Calculated properties

Formula	Symmetry	Case	Theory	Result
dehydrated natrolite (Na2Al2Si3O10)	C2, no. 5	-	r2SCAN	highest polar longitudinal frequency 1134 cm-1
orthorhombic Sr2MgBiSb	Cmc21, no. 36	C-for-Sb substitution (CSb)	HSE06	transition level above valence band (0/-1) 0.51 eV; transition level below conduction band (0/-1) 0.67 eV